With r2SCAN + spin-orbit coupling, we obtain for tantalum arsenide (No. 109) (remark: The undoped crystal's own electrons and holes change the coefficient by 10 μV/K or more up to 10²⁰ per cm³ at 300 K, up to 10²⁰ at 600 K and up to 10²¹ at 900 K, and the second set's often at heavier doping and lower temperature too. Those values, of which some even have their sign reversed, hang on the overlap, and on giving electrons and holes the same relaxation time. r2SCAN can close a real gap. HSE06 gives these bands no gap) an intrinsic carrier density at 300 K of 3.5e+19 per cm³, an intrinsic carrier density at 600 K of 1.1e+20 per cm³ and an intrinsic carrier density at 900 K of 2.2e+20 per cm³.
With r2SCAN + spin-orbit coupling, we obtain for MgZrN2 (Pnma) an intrinsic carrier density at 900 K of 1.2e+15 per cm³.
With r2SCAN + spin-orbit coupling, we obtain for AgGaSeS (Cc) an intrinsic carrier density at 600 K of 2.2e+14 per cm³ and an intrinsic carrier density at 900 K of 2.5e+16 per cm³.
With r2SCAN + spin-orbit coupling, we obtain for beta1-AlCu3 (No. 225) (remark: The undoped crystal's own electrons and holes change the coefficient by 10 μV/K or more up to 10²¹ per cm³ at 300 K, up to 10²¹ at 600 K and up to 10²¹ at 900 K, and the second set's often at heavier doping and lower temperature too. Those values hang on the overlap, and on giving electrons and holes the same relaxation time. r2SCAN can close a real gap) an intrinsic carrier density at 300 K of 1.8e+22 per cm³, an intrinsic carrier density at 600 K of 1.8e+22 per cm³ and an intrinsic carrier density at 900 K of 1.8e+22 per cm³.
Calculations on AgPS (No. 62) with r2SCAN + spin-orbit coupling (remark: The undoped crystal's own electrons and holes change the coefficient by 10 μV/K or more up to 10¹⁹ per cm³ at 600 K and up to 10²⁰ at 900 K, and the second set's often at heavier doping and lower temperature too. Those values, of which some even have their sign reversed, hang on the gap, and on giving electrons and holes the same relaxation time. r2SCAN usually makes a gap too narrow. HSE06 gives these bands a gap of 0.89 eV) yield an intrinsic carrier density at 300 K of 3.3e+16 per cm³, an intrinsic carrier density at 600 K of 2.8e+18 per cm³ and an intrinsic carrier density at 900 K of 1.6e+19 per cm³.
With r2SCAN + spin-orbit coupling, we obtain for Cu2SiSe2S (Cmc21) (remark: The undoped crystal's own electrons and holes change the coefficient by 10 μV/K or more up to 10¹⁸ per cm³ at 900 K, and the second set's often at heavier doping and lower temperature too. Those values hang on the gap, and on giving electrons and holes the same relaxation time. r2SCAN usually makes a gap too narrow. HSE06 gives these bands a gap of 1.87 eV) an intrinsic carrier density at 600 K of 1.7e+15 per cm³ and an intrinsic carrier density at 900 K of 1.7e+17 per cm³.
With r2SCAN + spin-orbit coupling, we obtain for B6Cr2Th (No. 71) (remark: The undoped crystal's own electrons and holes change the coefficient by 10 μV/K or more up to 10²¹ per cm³ at 300 K, up to 10²¹ at 600 K and up to 10²¹ at 900 K, and the second set's often at heavier doping and lower temperature too. Those values hang on the overlap, and on giving electrons and holes the same relaxation time. r2SCAN can close a real gap) an intrinsic carrier density at 300 K of 2.6e+21 per cm³, an intrinsic carrier density at 600 K of 2.7e+21 per cm³ and an intrinsic carrier density at 900 K of 3.1e+21 per cm³.
With r2SCAN + spin-orbit coupling, we obtain for thulium pentaphosphide (No. 11) (remark: The undoped crystal's own electrons and holes change the coefficient by 10 μV/K or more up to 10¹⁹ per cm³ at 600 K and up to 10²⁰ at 900 K, and the second set's often at heavier doping and lower temperature too. Those values, of which some even have their sign reversed, hang on the gap, and on giving electrons and holes the same relaxation time. r2SCAN usually makes a gap too narrow. In the DFT code and without spin-orbit coupling, HSE06 gives these bands a gap of 0.69 eV) an intrinsic carrier density at 300 K of 2.8e+16 per cm³, an intrinsic carrier density at 600 K of 1.9e+18 per cm³ and an intrinsic carrier density at 900 K of 1.1e+19 per cm³.